First-principles data

Calculations on tetragonal SnCrBiO6 in P4_2nm, tetragonal (at T = 600 K) with r2SCAN+U yield a κ_L along a of 8.7 W/mK, a lattice thermal conductivity along [010] of 8.7 W/mK and a lattice thermal conductivity along [001] of 9.4 W/mK.
With r2SCAN, we obtain for orthorhombic CdLi2SiO4 in Pmn2_1, orthorhombic (at T = 600 K) a phonon thermal conductivity of 3.2 W/mK, a lattice contribution to thermal conductivity in the isotopically pure limit of 3.2 W/mK, a phonon thermal conductivity for a grain size of 100 nm of 2.5 W/mK, a phonon thermal diffusivity of 0.93 mm²/s, a volumetric specific heat at constant volume of 3.40 MJ/(m³ K) and a mode-heat-capacity-weighted average anharmonic linewidth as a percentage of frequency of 4.4.
Calculations on langasite-type NbAl3Sr3Si2O14 (at T = 300 K) with r2SCAN yield a κ_L along a of 2.3 W/mK, a lattice thermal conductivity along [010] of 2.3 W/mK and a lattice thermal conductivity along [001] of 3.2 W/mK.
With r2SCAN, we obtain for monoclinic In2Cu2Se3S in C2, monoclinic (at T = 300 K) a κ_L along a of 6.2 W/mK, a lattice thermal conductivity along [010] of 5.7 W/mK and a lattice thermal conductivity along [001] of 5.8 W/mK.